Simulation summary

KSrPtO$_3$ (C2/m, No. 12) was studied in r2SCAN meta-GGA, where its E_above_hull equals 60 meV atom⁻¹, its energy of cohesion equals 4.53 eV/atom, its N(E$_F$) equals 0.45 per eV per atom, its unrenormalized Sommerfeld coefficient γ$_0$ equals 6.30 mJ/(mol K²), its crystal density equals 6.36 g/cc and its heat of formation with spin-orbit effects included equals -1.734 eV/atom.
Within r2SCAN+rVV10, K$_3$CeZr$_2$Se$_6$ (C2/m, No. 12) is found to have an E_above_hull of 42 meV atom⁻¹, an energy of cohesion of 4.64 eV/atom, a N(E$_F$) of 0.32 per eV per atom, an unrenormalized Sommerfeld coefficient γ$_0$ of 9.0 mJ/(mol K²) and a crystal density of 4.66 g/cc.
Within PBEsol+DMFT, VZrCN (R-3m) is found to have a Sommerfeld coefficient γ of 5.536 mJ/(mol K²).
SrYGaTe$_4$ (Pnma, No. 62) was studied in PET-MAD, harmonic, at constant volume, on a structure that the potential relaxed and DFT didn't, where its harmonic phonon heat capacity at 298 K calculated with a machine-learned potential equals 170.1 J/(mol K).
Sc$_6$Zr$_2$O (C2/m, No. 12) was studied in r2SCAN meta-GGA, where its E_above_hull equals 59 meV atom⁻¹, its energy of cohesion equals 4.93 eV/atom, its N(E$_F$) equals 1.09 per eV per atom, its unrenormalized Sommerfeld coefficient γ$_0$ equals 23.13 mJ/(mol K²) and its crystal density equals 4.05 g/cc.
Within PET-OMAD-S (machine-learned potential), AlGa$_5$N$_6$ (R3, No. 146) is found to have a lowest q = 0 optical phonon frequency ν$_{opt}$ (minus sign if imaginary) of 139.0 cm⁻¹, a mean linear expansion coefficient α at 300 K of 3.931 ppm/°C, a Gruneisen gamma at 300 K of 0.839, a Cp (300 K) of 210.8 J/(mol K) and a S(298.15 K) of 188.3 J/(mol K).
Within PBEsol+DMFT, Nb$_6$GaSn (Pm$\bar{3}$, No. 200) (lattice parameters set to Nb$_6$GaGe values) is found to have a Sommerfeld coefficient γ of 36.496 mJ/(mol K²).
Within r2SCAN meta-GGA, Mg6Pd5Sn (Immm) is found to have an E_above_hull of 32 meV atom⁻¹, an energy of cohesion of 3.44 eV/atom, a N(E$_F$) of 0.32 per eV per atom, an unrenormalized Sommerfeld coefficient γ$_0$ of 9.1 mJ/(mol K²), a crystal density of 6.60 g/cc and a heat of formation with spin-orbit effects included of -0.603 eV/atom.
Within r2SCAN meta-GGA, SrAuGe (P6$_3$/mmc, No. 194) is found to have an E_above_hull of 12 meV atom⁻¹, an energy of cohesion of 3.77 eV/atom, a N(E$_F$) of 0.51 per eV per atom, an unrenormalized Sommerfeld coefficient γ$_0$ of 3.57 mJ/(mol K²), a crystal density of 7.77 g/cc and a heat of formation with spin-orbit effects included of -0.759 eV/atom.
Within r2SCAN meta-GGA, Cu$_{10}$Sn$_3$ with In substituted for 2 of the 6 Sn atoms is found to have a volume change vs. the unreacted elements of -8.36 %, an energy of formation ΔE$_f$ of -0.00928 eV/atom and a reaction energy for formation from competing phases of 0.017 eV/atom.
Within r2SCAN meta-GGA, μ-Nb$_7$Co$_6$ is found to have a 50 K vibrational entropy of 25 J/(mol K), a 100 K vibrational entropy of 114 J/(mol K), a 200 K vibrational entropy of 281 J/(mol K), a 298 K vibrational entropy of 398 J/(mol K), a 600 K vibrational entropy of 616 J/(mol K) and a 1000 K vibrational entropy of 780 J/(mol K).
Within r2SCAN+rVV10, amorphous silicon strontium aluminum oxide (Si$_{0.64}$Sr$_{0.29}$Al$_{0.07}$O$_{1.675}$) (remark: a learned potential made the glass) is found to have a S$_{vib}$(300 K) of 2.09 k_B per atom and a phonon zero-point energy of 90.8 meV atom⁻¹.